Computed values

formula	space group	system	functional	remark	result
CdMg2S4Sn	No. 160	-	HSE	-	conduction-band effective mass 0.30 m_e
IrMg4PdSi2	No. 187	(10-10) face, 2 Si termination above Mg2Ir	r²SCAN	-	vacuum work function 4.5 eV
Al2IrSr	No. 160	-	r²SCAN	-	average volume of strontium atoms by Bader partitioning 21.9 Å^3; average volume of iridium atoms by Bader partitioning 45.5 Å^3; average volume of aluminum atoms by Bader partitioning 12.8 Å^3
Sr2WTiO6	C2/m	-1.6% uniaxial strain along [100]	r²SCAN	-	calculated E_gap 0.0 eV
Mn5AgAs2	P4/nmm	-	r2SCAN+rVV10	-	ΔHf -0.2 eV atom⁻¹
glassy Y40O60	-	substitutional Au on the Y site, arithmetic mean over sites	HSE	this method missed its lab check; a learned potential made the glass	vertical defect level above Ev, charge state -2 to -1 0.69 eV; energy separation from the vertical -2 → -1 level up to the conduction band edge 4.51 eV
AgCaI5Rb2	No. 36	-	r2SCAN+rVV10	-	electric field gradient Vzz at Ag 7.71 ×10²¹ V/m²; (Vxx − Vyy)/Vzz at the Ag site 0.41; electric field gradient Vzz at Ca -1.18 ×10²¹ V/m²; (Vxx − Vyy)/Vzz at the Ca site 0.69; magnitude of the Ca quadrupole coupling constant 1.16 MHz; highest NQR transition frequency for Ca 0.236 MHz
glassy Si42.86N57.14	-	substitutional C on the N site, arithmetic mean over sites	HSE	this method failed its lab check in oxides; a learned potential made the glass	(+1/0) level relative to the valence band maximum 1.52 eV; (+1/0) level's depth below the conduction band minimum 2.69 eV; (0/-1) level relative to the valence band maximum 1.69 eV; (0/-1) level's depth below the conduction band minimum 2.51 eV; (+1/-1) level relative to the valence band maximum 1.61 eV; (+1/-1) level's depth below the conduction band minimum 2.60 eV